DFT results

KNbO3/LaSc0.75Lu0.25O3 on KNbO3(001) / a dielectric-dependent hybrid+SOC / computed bandgap of KNbO3: 2.889 eV / computed bandgap of LaSc0.75Lu0.25O3: 6.034 eV
interface of InGaN (In fraction 0.0625) with In0.25Al0.4375Ga0.3125N on In0.0625Ga0.9375N(0001) / HSE06+SOC / computed bandgap of In0.0625Ga0.9375N: 2.942 eV